DFT results

1. Ba4AgAu (P4/mmm): r2SCAN width of the photon-energy range with hyperbolic dispersion 0.00 eV, mean interband ε″ (800–2500 nm) 23